Simulation summary

compound & symmetry & system & theory & atomic volume [Å3/atom] \\
\hline
Mo2GeC & P63/mmc & - & r2SCAN & 13.3 \\
rhombohedral Mo₂V₃ & R-3m & uniaxial [11-20] strain of -3% & PBEsol & 13.7 \\
Ba2LuAg5S6 & C2/m & - & r2SCAN & 23.0 \\
tetragonal Fe₃Mn₂Ge & I4₁/amd & - & r2SCAN & 12.4 \\